Ti3Pd7 (space group C2/m, No. 12) by r2SCAN → unit cell volume 298.4 Å³, number of formula units Z 2